Simulation summary

crystal  symmetry  method  result
trigonal Cd4Hg2STe5  No. 156  r2SCAN+D3(BJ)-ATM  unit cell volume (12 atoms) 398.2 Å³
monoclinic In2Al2As3Sb  No. 5  PBEsol  unit cell volume 429.6 Å³; number of formula units Z 2; volume per atom 26.85 Å³
trigonal CaMg2F6  No. 162  r2SCAN  unit cell volume 112.2 Å³; number of formula units Z 1
hexagonal BaGeO3  No. 194  r2SCAN+rVV10  unit cell volume 139.0 Å³; number of atoms in the cell 10
orthorhombic Ag2ZnSnS2Te2  No. 42  LDA  unit cell volume 826.5 Å³; number of formula units Z 4
rhombohedral MgZnSnGeO6  No. 146  PBEsol  unit cell volume (hexagonal axes) 319.2 Å³; number of formula units Z 3
tetragonal K2CaBr4  No. 139  PET-MAD-S 1.6+D3(BJ) (machine-learned potential)  unit cell volume 513.7 Å³; number of atoms in the cell 14
SiGe  R-3m  GFN1-xTB (tight binding)  unit cell volume (hexagonal axes, 12 atoms) 278.0 Å³